First-principles data

r2SCAN run on hexagonal Ce2USe3S3 in P-62m finished: density of states at the Fermi level with spin-orbit coupling = 0.99 per eV per atom
r2SCAN run on Fe5Ir3 in Cmmm finished: density of states at the Fermi level with spin-orbit coupling = 0.31 per eV per atom, cohesive energy with SOC = 5.44 eV per atom